{"compound": "silver subfluoride (Ag2F)", "method": "RPBE", "volume of the conventional unit cell [Å³]": 49.89, "number of atoms in the cell": 3, "volume per atom [Å³]": 16.63}
{"compound": "ScSbS3", "space_group": "Pnma, orthorhombic", "method": "DFT-HSE06", "volume of the conventional unit cell [Å³]": 474.8, "number of atoms in the cell": 20}
{"compound": "TaSrF7", "space_group": "P21/m, monoclinic", "method": "PET-MAD-S 1.6 (machine-learned potential)", "volume of the conventional unit cell [Å³]": 235.1, "number of atoms in the cell": 18}
{"compound": "GaInP2", "space_group": "P3m1, trigonal", "method": "PET-OMat-S (machine-learned potential)", "volume of the conventional unit cell [Å³]": 94.59, "number of formula units Z": 1}
{"compound": "RbTaMoSeS3", "space_group": "Pmm2", "method": "r2SCAN+rVV10", "volume of the conventional unit cell [Å³]": 647.4, "number of atoms in the cell": 28}
{"compound": "PdLi2", "space_group": "P6/mmm, hexagonal", "method": "DFT-PBE", "volume of the conventional unit cell (Z = 1) [Å³]": 42.36}
{"compound": "thallium pyrovanadate", "space_group": "P-3m1, trigonal", "method": "SevenNet-0 (machine-learned potential)", "volume of the conventional unit cell [Å³]": 258.2, "number of formula units Z": 1}
{"compound": "TaRuO4", "space_group": "Cmmm, orthorhombic", "method": "DFT (LDA)", "volume of the conventional unit cell (12 atoms) [Å³]": 130.4}
{"compound": "Fe2Pd8Pt", "space_group": "Immm", "method": "DFT-r2SCAN", "volume of the conventional unit cell [Å³]": 330.9, "number of atoms in the cell": 22}
{"compound": "Ti2Se", "space_group": "P63/mmc, hexagonal", "method": "DFT-PBEsol", "volume of the conventional unit cell (Z = 2) [Å³]": 101.7}
{"compound": "Zn3Au8", "space_group": "C2/m, monoclinic", "method": "DFT-HSE06", "volume of the conventional unit cell (22 atoms) [Å³]": 367.9}
{"compound": "Ni2Cr", "space_group": "I4/mmm, tetragonal", "method": "MEAM (force field)", "volume of the conventional unit cell [Å³]": 67.57, "number of formula units Z": 2}
{"compound": "antifluorite Na2S", "space_group": "Fm-3m", "method": "DFT-r2SCAN", "volume of the conventional unit cell [Å³]": 273.9, "number of formula units Z": 4}
{"compound": "SnMg2SiN4", "space_group": "I-4, tetragonal", "method": "DFT (LDA)", "volume of the conventional unit cell [Å³]": 191.1, "number of formula units Z": 2}
{"compound": "Be4NaAs3", "space_group": "R-3m, rhombohedral", "method": "DFT-r2SCAN", "volume of the conventional unit cell (hexagonal axes, 24 atoms) [Å³]": 384.2}
{"compound": "Al2B2P2O11", "space_group": "C2, monoclinic", "method": "DFT-r2SCAN", "volume of the conventional unit cell [Å³]": 584.1, "number of atoms in the cell": 34}
{"compound": "NaLaS2", "space_group": "R-3m", "method": "DFT-PBEsol", "volume of the conventional unit cell (hexagonal axes, 12 atoms) [Å³]": 297.6}
{"compound": "ReTa", "space_group": "Pm-3m, cubic", "method": "DFT-PBE", "volume of the conventional unit cell (Z = 1) [Å³]": 32.82, "volume per atom [Å³]": 16.41}
{"compound": "L12 AlCu3", "space_group": "Pm-3m, cubic", "method": "PET-OMAD-S (machine-learned potential)", "volume of the conventional unit cell (Z = 1) [Å³]": 47.82}
{"compound": "SrBaLi2Sb2", "space_group": "P-3m1, trigonal", "method": "DFT-PBEsol", "volume of the conventional unit cell [Å³]": 172.5, "number of atoms in the cell": 6}
{"compound": "FeHfS2", "space_group": "P-31m, trigonal", "method": "optPBE-vdW", "remark": "not the ground state", "volume of the conventional unit cell [Å³]": 197.2, "number of formula units Z": 3, "volume per atom [Å³]": 16.43}
{"compound": "Ag2SiSe3", "space_group": "P21/c, monoclinic", "method": "DFT-HSE06", "volume of the conventional unit cell (Z = 4) [Å³]": 598.6}
{"compound": "Gd3O4", "space_group": "Pnma", "method": "r2SCAN+rVV10", "volume of the conventional unit cell [Å³]": 389.8, "number of formula units Z": 4}
{"compound": "Cd5Zn3SeTe7", "space_group": "Pmm2, orthorhombic", "method": "SevenNet-0 (machine-learned potential)", "volume of the conventional unit cell [Å³]": 525.3, "number of formula units Z": 1, "volume per atom [Å³]": 32.83}